DFT results

compound & space group & case & functional & remark & result \\
\hline
P3TeO9 & Cc & - & r2SCAN meta-GGA & - & electrons per atom (filled shells, O 2p) 4.8; band centre from the valence band top (filled shells, O 2p) -4.76 eV \\
K4PuF10 & C2/m & - & r2SCAN+U & - & energy above hull 19 meV/atom; density 3.76 g/cm³ \\
FeNi4Cd3 & P4/mmm & same cell size and shape as FeNi4Zn3 & PBEsol+DMFT & - & computed band gap 0.00 eV \\
C9H11AlN2 & C2/m & - & r2SCAN+rVV10 & - & field gradient Vzz (Al) -5.25 ×10²¹ V/m²; field gradient's asymmetry (Al) 0.87; quadrupole coupling size (Al) 18.6 MHz; highest NQR line (Al) 5.03 MHz \\
Mg2NiNb2O8 & C2/c & - & r2SCAN+U & - & bulk modulus 157 GPa \\
NiAs-type titanium monoselenide & - & - & r2SCAN meta-GGA & - & largest atomic moment 1.03 μB; magnetisation 0.00 T; size of the spin polarisation at Fermi level 0.00 %; lead of parallel spins over the best other order -60.9 meV per magnetic atom \\
distrontium germanide (Sr2Ge) & Fm-3m & at T = 300 K & r2SCAN meta-GGA & - & cubic forces at classical thermal displacements percent of harmonic 20; four phonon percent of heat carrying phonons scattering 7; tunnelling percent of conductivity 4 \\
K2RuTe3O12 & R-3m & - & r2SCAN meta-GGA & - & hole mass (in the ab plane) 6.1 m_e; hole mass (along c) 21 m_e \\
Na3Re4O12 & Im-3 & - & r2SCAN meta-GGA & - & formation energy -1.85 eV per atom \\
BaNi2S3 & Cmcm & - & r2SCAN meta-GGA & - & hole mass (along a) 0.90 m_e; hole mass (along b) 1.0 m_e; hole mass (along c) 4.4 m_e \\
Zn0.109Cd0.891S & F-43m & random alloy & r2SCAN meta-GGA & - & mean nearest neighbour distances (Zn–S) 2.36 Å; mean nearest neighbour distances (Cd–S) 2.54 Å \\
Cs2BaCd2O4 & C2/m & - & r2SCAN meta-GGA & - & lowest optical phonon at the zone centre (negative if imaginary) 44.02 cm⁻¹ \\
BaLaCuSe3 & Pnma & - & r2SCAN+rVV10 & - & vibrational free energy (50 K) 21 meV/atom; vibrational free energy (100 K) 15 meV/atom; vibrational free energy (200 K) -11 meV/atom; vibrational free energy (298 K) -49 meV/atom; vibrational free energy (600 K) -209 meV/atom; vibrational free energy (1000 K) -480 meV/atom \\
Ba3SnTeS4 & Cmcm & aluminum incorporated on the tin sublattice (Al_Sn), optimal growth conditions for forming the defect & r2SCAN+rVV10 with HSE06 band edges & further charges may be stable & formation energy with Fermi level in mid gap -0.42 eV \\
Na2HF & R-3m & - & r2SCAN meta-GGA & - & mean electron effective mass 0.55 electron masses \\
Au2P2S6 & C2/m & - & r2SCAN+rVV10 & - & states at the Fermi level 0.13 per eV per atom \\